Simulation summary

Within r2SCAN+DMFT at 600 K with J = 1.5 eV and a fixed double counting, B20 manganese monosilicide (j: 1.5, double counting: fixed, bands: r2scan, kelvin: 600) is found to have a relative resistivity variation (assumed scattering rate 1/τ → 0.1/τ) of 0.00 %, a S²σ (paramagnetic, DMFT, T = 600 K) of 0.1 μW/(cm K²) and a κ_el (DMFT, PM phase, T = 600 K) of 6.5 W/mK.

Within r2SCAN+DMFT at 600 K with a fixed double counting, Fe3As (Cmcm, orthorhombic) (double counting: fixed, bands: r2scan, kelvin: 600) is found to have a relative resistivity variation (assumed scattering rate 1/τ → 0.1/τ) of 3 %, a S²σ (paramagnetic, DMFT, T = 600 K) of 0.3 μW/(cm K²) and a κ_el (DMFT, PM phase, T = 600 K) of 9.8 W/mK.

VCo4Be3 (P4/mmm) was studied in r2SCAN+DMFT at 600 K with a fixed double counting, where its relative resistivity variation (assumed scattering rate 1/τ → 0.1/τ) equals 88 %.